## Mo8Cr [I4/mmm], -1% (001) biaxial strain
HSE06 hybrid DFT results
calculated electronic band gap: 0.00 eV